DFT results

crystal, symmetry, case, method, result
AlCrB, "Cmcm, no. 63", -, r2SCAN+DMFT at 600 K with a fixed double counting, "magnetic ions' share of the states at the poorer edge of the gap by DMFT, taken as 0 if there is no gap or a wide band sets it 0.00 %"
AlVO(BO3), P21/c, -, r2SCAN+DMFT at 600 K, "magnetic ions' share of the states at the poorer edge of the gap by DMFT, taken as 0 if there is no gap or a wide band sets it 35 %"
NiFe3Si, "R3m, no. 160", "double counting: fixed, bands: r2scan, kelvin: 600", r2SCAN+DMFT at 600 K with a fixed double counting, "magnetic ions' share of the states at the poorer edge of the gap by DMFT, taken as 0 if there is no gap or a wide band sets it 0.00 %; mean lasting moment of the Fe atoms by DMFT 1.58 μB"
orthorhombic lithium manganese(III) oxide, -, "double counting: following, bands: pbesol, kelvin: 600", PBEsol+DMFT at 600 K, "magnetic ions' share of the states at the poorer edge of the gap by DMFT, taken as 0 if there is no gap or a wide band sets it 62 %"
Ni3Pd7, C2/m, -, PBEsol+DMFT at 600 K with a fixed double counting, "magnetic ions' share of the states at the poorer edge of the gap by DMFT, taken as 0 if there is no gap or a wide band sets it 0.00 %"
Ni5Fe7, "C2/m, no. 12", "double counting: fixed, bands: r2scan, kelvin: 300", r2SCAN+DMFT at 300 K with a fixed double counting, "magnetic ions' share of the states at the poorer edge of the gap by DMFT, taken as 0 if there is no gap or a wide band sets it 0.00 %"
MnLa6Te2, "P-62m, no. 189", "double counting: fixed, bands: r2scan, kelvin: 600", r2SCAN+DMFT at 600 K with a fixed double counting, "magnetic ions' share of the states at the poorer edge of the gap by DMFT, taken as 0 if there is no gap or a wide band sets it 0.00 %"
V5RbSe8, "C2/m, no. 12", "u: 3.9, j: 0.45, double counting: fixed, bands: pbesol, kelvin: 600", "PBEsol+DMFT at 600 K with U = 3.9 eV, J = 0.45 eV and a fixed double counting", "magnetic ions' share of the states at the poorer edge of the gap by DMFT, taken as 0 if there is no gap or a wide band sets it 0.00 %"
Nb2CoN3, "P-62m, no. 189", "double counting: fixed, bands: pbesol, kelvin: 600", PBEsol+DMFT at 600 K with a fixed double counting, "magnetic ions' share of the states at the poorer edge of the gap by DMFT, taken as 0 if there is no gap or a wide band sets it 0.00 %"
PdCo8, "I4/mmm, no. 139", "double counting: fixed, bands: r2scan, kelvin: 600", r2SCAN+DMFT at 600 K with a fixed double counting, "magnetic ions' share of the states at the poorer edge of the gap by DMFT, taken as 0 if there is no gap or a wide band sets it 0.00 %"
Cu3Pd4Ni2, "I4/mmm, no. 139", "double counting: fixed, bands: r2scan, kelvin: 600", r2SCAN+DMFT at 600 K with a fixed double counting, "magnetic ions' share of the states at the poorer edge of the gap by DMFT, taken as 0 if there is no gap or a wide band sets it 0.00 %"
L11 CuNi, -, "j: 0.0, double counting: fixed, bands: pbesol, kelvin: 600", PBEsol+DMFT at 600 K with J = 0 eV and a fixed double counting, "magnetic ions' share of the states at the poorer edge of the gap by DMFT, taken as 0 if there is no gap or a wide band sets it 0.00 %"
Al5Mn2, "P63/mmc, no. 194", "double counting: fixed, bands: pbesol, kelvin: 600", PBEsol+DMFT at 600 K with a fixed double counting, "magnetic ions' share of the states at the poorer edge of the gap by DMFT, taken as 0 if there is no gap or a wide band sets it 0.00 %"
Ru2CoFeSc2Sb2, "P-4m2, no. 115", "double counting: fixed, bands: r2scan, kelvin: 600", r2SCAN+DMFT at 600 K with a fixed double counting, "magnetic ions' share of the states at the poorer edge of the gap by DMFT, taken as 0 if there is no gap or a wide band sets it 0.00 %"
Cu4Ag3O8, "P-1, no. 2", "double counting: following, bands: r2scan, kelvin: 600", r2SCAN+DMFT at 600 K, "magnetic ions' share of the states at the poorer edge of the gap by DMFT, taken as 0 if there is no gap or a wide band sets it 0.00 %"